DFT results

cubic elpasolite Cs₂KMnF₆; PBE0; formation enthalpy -2.91 eV per atom